Simulation summary

r2SCAN gives GaPd8Sb2 in Immm an interband ε2 (3 eV) of 9.2 and an interband ε2 (5 eV) of 6.4. r2SCAN gives Mn3Sn in Fm-3m an interband ε2 (3 eV) of 12 and an interband ε2 (5 eV) of 11. r2SCAN predicts that Ir4ZrCa in F-43m has an interband ε2 (0.5 eV) of 109, an interband ε2 (0.75 eV) of 79, an interband ε2 (1 eV) of 74, an interband ε2 (1.25 eV) of 49, an interband ε2 (1.5 eV) of 44 and an interband ε2 (2 eV) of 48. r2SCAN gives AlGaZn2Ba in I4mm an interband ε2 (0.5 eV) of 41, an interband ε2 (0.75 eV) of 22, an interband ε2 (1 eV) of 18, an interband ε2 (1.25 eV) of 19, an interband ε2 (1.5 eV) of 14 and an interband ε2 (2 eV) of 20. r2SCAN predicts that Rh6Mg5Y in Cmmm has an interband ε2 (0.5 eV) of 69, an interband ε2 (0.75 eV) of 41, an interband ε2 (1 eV) of 24, an interband ε2 (1.25 eV) of 14, an interband ε2 (1.5 eV) of 13 and an interband ε2 (2 eV) of 15. r2SCAN predicts that Pd3RhCa4 in P4/mmm has an interband ε2 (0.5 eV) of 91, an interband ε2 (0.75 eV) of 43, an interband ε2 (1 eV) of 37, an interband ε2 (1.25 eV) of 25, an interband ε2 (1.5 eV) of 16 and an interband ε2 (2 eV) of 8.2. r2SCAN gives ScPd5Ag2 in I4/mmm an interband ε2 (0.5 eV) of 33, an interband ε2 (0.75 eV) of 48, an interband ε2 (1 eV) of 48, an interband ε2 (1.25 eV) of 31, an interband ε2 (1.5 eV) of 26 and an interband ε2 (2 eV) of 24. r2SCAN+rVV10 gives LaBi2Sb in P4/mmm an interband ε2 (3 eV) of 15 and an interband ε2 (5 eV) of 6.1. r2SCAN predicts that Ga4Cu2Pd3 in C2/m has an interband ε2 (0.5 eV) of 106, an interband ε2 (0.75 eV) of 57, an interband ε2 (1 eV) of 43, an interband ε2 (1.25 eV) of 34, an interband ε2 (1.5 eV) of 21 and an interband ε2 (2 eV) of 12. r2SCAN predicts that Bi3Ag8Ca in P3m1 has an interband ε2 (0.5 eV) of 86, an interband ε2 (0.75 eV) of 51, an interband ε2 (1 eV) of 45, an interband ε2 (1.25 eV) of 33, an interband ε2 (1.5 eV) of 32 and an interband ε2 (2 eV) of 26. r2SCAN predicts that Al5ZnCo4 in P4/mmm has an interband ε2 (3 eV) of 13 and an interband ε2 (5 eV) of 11. r2SCAN gives MgNi2IrB in P4/mmm an interband ε2 (3 eV) of 9.4 and an interband ε2 (5 eV) of 6.1. r2SCAN predicts that SrPt3As in I4mm has an interband ε2 (0.5 eV) of 65, an interband ε2 (0.75 eV) of 31, an interband ε2 (1 eV) of 28, an interband ε2 (1.25 eV) of 30, an interband ε2 (1.5 eV) of 27 and an interband ε2 (2 eV) of 17. r2SCAN predicts that GaCuIrMn in F-43m has an interband ε2 (3 eV) of 12 and an interband ε2 (5 eV) of 7.2. r2SCAN gives Ca2Ir3PtSi4 in P-4m2 an interband ε2 (0.5 eV) of 51, an interband ε2 (0.75 eV) of 60, an interband ε2 (1 eV) of 48, an interband ε2 (1.25 eV) of 40, an interband ε2 (1.5 eV) of 30 and an interband ε2 (2 eV) of 14. r2SCAN predicts that In3Pd2Ir in Cmmm has an interband ε2 (0.5 eV) of 101, an interband ε2 (0.75 eV) of 32, an interband ε2 (1 eV) of 15, an interband ε2 (1.25 eV) of 9.4, an interband ε2 (1.5 eV) of 7.1 and an interband ε2 (2 eV) of 7.5.